Simulation summary

We ran PBEsol on Ba2Ni3O5 (Cmmm) and found that its unit cell volume (Z = 2) is 282.6 Å³.
We ran r2SCAN on ZnCoSr2O2S2 (P3m1) and found that its unit-cell volume (Z = 1) is 151.5 Å³.
We ran PET-OMAD-S (machine-learned potential) on Al3Cu (R-3m) and found that its unit cell volume (hexagonal axes, Z = 3) is 176.3 Å³.
When GaInNi2 (P-6m2) is calculated with r2SCAN, the cell volume V is 186.7 Å³ and the number of formula units Z is 3.
When Zr6InBi (Pm-3) is calculated with PBEsol, the cell volume V is 176.1 Å³, the number of atoms in the cell is 8 and the volume per atom is 22.02 Å³.
We ran r2SCAN on Sn2C (I4_1/amd) and found that its volume of the unit cell (Z = 4) is 261.0 Å³ and its volume per atom is 21.75 Å³.
When In2AlAs3 (P3m1) is calculated with SevenNet-l3i5+D3(BJ) (machine-learned potential), the volume of the unit cell (Z = 1) is 159.9 Å³.
We ran LDA on CuRu3Y2 (R-3m) and found that its volume of the unit cell (hexagonal axes, 18 atoms) is 295.7 Å³ and its volume per atom is 16.43 Å³.
We ran PBE on NbTaAsP (Imm2) and found that its unit-cell volume is 134.2 Å³ and its number of formula units Z is 2.
When Na2PbGeS4 (I-42m) is calculated with PBEsol, the unit-cell volume is 378.1 Å³, the number of atoms in the cell is 16 and the volume per atom is 23.63 Å³.
When Sn2MnTi6 (P-62m) is calculated with r2SCAN, the conventional cell volume (9 atoms) is 158.8 Å³.
We ran PBEsol on Zr3HfSe8 (C2/m) and found that its conventional cell volume is 513.1 Å³ and its number of formula units Z is 2.
We ran SevenNet-l3i5 (machine-learned potential) on Sr2PNbO6 (P4/mmm) and found that its unit cell volume (Z = 1) is 125.6 Å³.
We ran PBEsol on CdAg2GeSeTe3 (Ama2) and found that its conventional cell volume (Z = 4) is 954.4 Å³.
When Sc4ZrN5 (Immm) is calculated with PBEsol, the unit-cell volume is 225.0 Å³ and the number of atoms in the cell is 20.
When BNbO4 (I-4) is calculated with SCAN, the cell volume V is 211.8 Å³ and the number of atoms in the cell is 12.